DFT results

Formula  Symmetry  System  Method  Remark  Result
InZrTe2  P-3m1, no. 164  -  r2SCAN+rVV10  -  small-sphere absorption in water over the 400–700 nm range 14 μm²/μm³; small-sphere absorption in water over the 700–1350 nm range 6.2 μm²/μm³
BaSrCu2Se2F2  P4mm, no. 99  -  r2SCAN  -  mean LO phonon frequency ωLO 28 meV
Cu2MgGeTe4  I-42m  -  r2SCAN+rVV10  -  theoretical bandgap energy 0.4 eV
Ir4Pt  I4/m, no. 87  -  r2SCAN  metallic, and in good metals electrons carry most of the heat  B/G 1.77; longitudinal elastic wave velocity (vl) 5.29 km/s; sound velocity vT (shear mode) 3.00 km/s; average sound speed v_avg 3.34 km/s; ΘD 409 K; κ_min 1.1 W/m-K
Ba5Zn2(BO3)4F2  C2/c, no. 15  at T = 300 K  r2SCAN  -  50% thermal conductivity accumulation frequency at 100 nm grain size 39 cm^-1; 90% thermal conductivity accumulation frequency at 100 nm grain size 100 cm^-1
Ba3CaTe2O9  P-3m1, no. 164  -  r2SCAN  -  dNN(Te–O) 1.95 Å; dNN(Ca–O) 2.28 Å; dNN(Ba–O) 2.97 Å
Ag5Zn2  I4/mmm, no. 139  -  r2SCAN  -  mean atomic volume 16 A^3/atom
hexagonal Laves phase WBe2  -  -  r2SCAN  -  B0 228 GPa
C14H16N2S  P-1, no. 2  -  r2SCAN+rVV10  -  E_hull 170 meV/atom; cohesion energy 4.82 eV/atom; theoretical density 1.34 g/cm^3
amorphous Ca70Mg20La10  -  -  r2SCAN  a learned potential made the glass  harmonic cV at 500 K 0.526 J g⁻¹ K⁻¹; harmonic cV at 600 K 0.528 J g⁻¹ K⁻¹
C16H38Br2N2O2  P-1, no. 2  -  r2SCAN+rVV10 shifted to the HSE06 gap  -  RI at 589 nm (38° from the c axis) 1.63; principal refractive index at 589 nm (36° from a) 1.64; index of refraction at 589 nm along a principal axis tilted 47° from b 1.65
Zr4O5N2  P1, no. 1  -  r2SCAN  -  VB1–VB2 splitting 0.05 eV